Simulation summary

With r2SCAN+rVV10, we obtain for Li₂EuTe₂ (lithium europium telluride) (P-3m1, trigonal) (face: (0 0 1)) a share of the equilibrium shape on {0001} of 24 %.